First-principles data

PbTiO3 [Fd-3m], no spin
functional: DFT (PBE)
calculated E<sub>gap</sub>: 0.00 eV

KHSeO3 [P-1]
functional: HSE06 hybrid DFT
calculated E<sub>gap</sub>: 5.03 eV

Be<sub>2</sub>C [Fm-3m, cubic], +1.6% uniaxial strain along [111], other dimensions held
functional: PBEsol+D3(BJ)
calculated E<sub>gap</sub>: 2.17 eV

cubic Cs<sub>2</sub>AgSbCl<sub>6</sub>
functional: HSE06 hybrid DFT
calculated E<sub>gap</sub>: 2.15 eV

LaHgMo<sub>2</sub>O<sub>8</sub> [P-1, triclinic]
functional: HSE06 hybrid DFT
calculated E<sub>gap</sub>: 3.95 eV

Li4BrCl3 [Pm-3m]
functional: HSE06@PBE
calculated E<sub>gap</sub>: 7.38 eV

B<sub>2</sub>SeS [P2/m, monoclinic]
functional: r²SCAN+rVV10
calculated E<sub>gap</sub>: 2.05 eV

rock salt RbCl
functional: HSE06@PBE
calculated E<sub>gap</sub>: 6.33 eV
experiment: band gap = 8.2 eV (rocksalt, 80 K, direct, Γ15(3/2)-Γ1 interband threshold, optical absorption)